Simulation summary

ScCu2O4 (space group C2/c, no. 15) was studied in r2SCAN meta-GGA, where its 1D u_rms(Cu) at 0 K equals 0.037 Å, its 1D u_rms(Sc) at 0 K equals 0.042 Å and its 1D u_rms(O) at 0 K equals 0.053 Å.
Within r2SCAN meta-GGA, MgAu2In (space group Fm-3m) is found to have a Fermi-level DOS projected onto Au 5d orbitals (per eV per Au atom) of 0.058, a Fermi-level DOS projected onto In 5s orbitals (per eV per In atom) of 0.10 and a Fermi-level DOS projected onto In 5p orbitals (per eV per In atom) of 0.39.
The (101) surface of AgIn3As2Te2 (space group P-4m2) (ending in In over As and In) was studied in r2SCAN+rVV10, where its work function Φ equals 3.92 eV.
Li4MgAu (space group P6/mmm) was studied in r2SCAN meta-GGA, where its D_calc equals 4.10 g cm⁻³, its ΔE vs. competing phases equals 20 meV per atom, its cohesive energy per atom equals 2.18 eV atom⁻¹ and its electronic density of states at the Fermi level N(EF) equals 0.39 per eV per atom.
The (010) surface of CaH2F4 (space group Fddd) (10.1 Å film) was studied in HSE06 hybrid DFT, where its surface energy σ equals 0.37 J/m^2.
Holes in BaMgPF (space group P4/nmm) was studied in HSE06 + spin-orbit coupling, where its thermopower S with 1e+18 carriers/cm³ at 900 K equals 780 uV/K, its thermopower S with 1e+19 carriers/cm³ at 900 K equals 582 uV/K, its thermopower S with 1e+20 carriers/cm³ at 900 K equals 385 uV/K and its thermopower S with 1e+21 carriers/cm³ at 900 K equals 198 uV/K.
Within HSE06 hybrid DFT, O on the F site in SbO2F (space group Cc, no. 9) (remark: further charges may be stable) is found to have an acceptor ionization energy (−/0) of 1.33 eV and an E_CBM - E(−/0) of 1.90 eV.
InBi3O6 (space group R-3, no. 148) was studied in r2SCAN meta-GGA, where its Fröhlich coupling constant α for electrons equals 2.50, its polaron binding energy E_pol (electron) equals 133 meV and its averaged LO-phonon energy ELO equals 51 meV.
The (10-14) surface of calcite-type ScBO3 (space group R-3c) (ending in O over ScBO, from the bulk band edges) was studied in HSE06 hybrid DFT, where its surface ionization potential equals 8.43 eV.
Co3Ni (space group Cmmm) was studied in r2SCAN meta-GGA, where its C_abs/V of a small sphere in water (400–700 nm) equals 13 μm²/μm³ and its C_abs/V of a small sphere in water (700–1350 nm) equals 3.6 μm²/μm³.
Within r2SCAN meta-GGA, MgSc2N (space group Cmcm, no. 63) is found to have a Vzz at the Mg nucleus of 1.48 ×10²¹ V/m², an asymmetry parameter η of the Mg EFG tensor of 0.44, a size of the Mg NMR quadrupolar coupling CQ of 7.11 MHz, a highest NQR transition frequency for Mg of 2.06 MHz, a Vzz at the N nucleus of 0.87 ×10²¹ V/m² and an asymmetry parameter η of the N EFG tensor of 0.72.
Zn3AuSc6 (space group P21/m, no. 11) was studied in r2SCAN meta-GGA, where its total DOS at the Fermi energy calculated with SOC equals 0.64 per eV per atom.